DFT results

DFT (PBE) predicts that Cs2IBr [R-3m] has a cell volume (hexagonal axes, 12 atoms) of 663.6 Å³ and a volume per atom of 55.30 Å³.
PET-OMat-S+D3(BJ) (machine-learned potential) gives SnPtS<sub>4</sub> [C2/m, monoclinic] a volume of the conventional unit cell (24 atoms) of 497.9 Å³.
DFT (r2SCAN) predicts that AgScTi2Te6 [P-31m] has a conventional cell volume of 278.7 Å³ and a number of atoms in the cell of 10.
r2SCAN+D3(BJ)-ATM predicts that C<sub>16</sub>F<sub>8</sub>I<sub>2</sub> [P2<sub>1</sub>/c, monoclinic] has a cell volume of 785.3 Å³ and a number of formula units Z of 2.
DFT (r2SCAN) gives YMnGe [Pnma, orthorhombic] a cell volume V of 240.2 Å³, a number of formula units Z of 4 and a volume per atom of 20.02 Å³.
DFT-LDA predicts that alpha-lead monoxide has a unit cell volume of 75.19 Å³ and a number of formula units Z of 2.
DFT (r2SCAN) gives Hf<sub>2</sub>Be<sub>2</sub>Ga [P4/mbm, tetragonal] a volume of the unit cell of 148.6 Å³, a number of atoms in the cell of 10 and a volume per atom of 14.86 Å³.
rVV10 predicts that C<sub>16</sub>H<sub>11</sub>BrO [P1, triclinic] has a unit cell volume (Z = 1) of 295.7 Å³.
DFT (r2SCAN) gives TaWSe<sub>5</sub> [C2/c, monoclinic] a unit cell volume (28 atoms) of 698.5 Å³ and a volume per atom of 24.95 Å³.
DFT (PBEsol) gives CGe<sub>2</sub>Pb<sub>3</sub>Si<sub>2</sub> [Cm, monoclinic] a cell volume (Z = 2) of 390.5 Å³ and a volume per atom of 24.41 Å³.
DFT (r2SCAN) predicts that V<sub>8</sub>Cr<sub>2</sub>Mn [C2/m, monoclinic] has a unit cell volume (22 atoms) of 277.6 Å³ and a volume per atom of 12.62 Å³.
DFT (PBE) gives Heusler Au<sub>2</sub>HfIn a volume of the conventional unit cell of 313.6 Å³, a number of atoms in the cell of 16 and a volume per atom of 19.60 Å³.
DFT (r2SCAN) predicts that Tl<sub>2</sub>Bi<sub>5</sub>O<sub>12</sub> [P-1, triclinic] has a cell volume V of 284.6 Å³ and a number of atoms in the cell of 19.
r2SCAN+rVV10 predicts that NaHAt [P-1, triclinic] has a unit-cell volume (6 atoms) of 177.7 Å³ and a volume per atom of 29.62 Å³.
r2SCAN-L predicts that C49 zirconium disilicide has a volume of the conventional unit cell of 201.6 Å³, a number of formula units Z of 4 and a volume per atom of 16.80 Å³.
MACE-MPA-0 (machine-learned potential) predicts that LiSn2Cl5 [P1] has a cell volume of 240.9 Å³ and a number of formula units Z of 1.
PBE+D3 gives RbC8 [Fddd] a cell volume V of 957.6 Å³ and a number of atoms in the cell of 72.
MACE-MPA-0 (machine-learned potential) gives Nb<sub>2</sub>Co<sub>3</sub>Ge [P6<sub>3</sub>/mmc, hexagonal] a unit cell volume (Z = 2) of 157.7 Å³ and a volume per atom of 13.14 Å³.
PET-OMat-S (machine-learned potential) gives ZrIrCuAl [F-43m, cubic] a cell volume of 252.2 Å³ and a number of formula units Z of 4.
DFT (r2SCAN) gives NaCa2Hf5Al6C10 [P-3m1] a unit cell volume (24 atoms) of 334.3 Å³.
hybrid DFT (HSE06) predicts that GaAl<sub>4</sub>BP<sub>6</sub> [Cm, monoclinic] has a unit cell volume (24 atoms) of 451.6 Å³ and a volume per atom of 18.82 Å³.
HSEsol predicts that rhombohedral caesium germanium bromide [R3m, rhombohedral] has a volume of the unit cell (hexagonal axes, Z = 3) of 520.6 Å³.
PET-OMat-S+D3(BJ) (machine-learned potential) gives BiSb3Se2Te4 [Cm] a cell volume V of 609.0 Å³, a number of formula units Z of 2 and a volume per atom of 30.45 Å³.
CHGNet 0.3.0 (machine-learned potential) gives NiCo3Si8 [Cmmm] a unit cell volume (Z = 2) of 311.2 Å³ and a volume per atom of 12.96 Å³.